First-principles data

crystal & symmetry & functional & remark & result \\
\hline
orthorhombic B2 Fe1 Pt1 & Imma, no. 74 & GGA-PBEsol & another spin order may be lower & total spin moment per formula unit 0.67 μB \\
rhombohedral F6 Zn1 Zr1 & R$\bar{3}$, no. 148 & r²SCAN & - & magnetic moment 0.00 μB/formula unit \\